DFT results

- NaBa31Ti7PN32 in P1: r2SCANh atomic volume 21.0 Å³/atom
- rhombohedral CdGaAsSe in No. 160: TPSS atomic volume 26.2 Å³/atom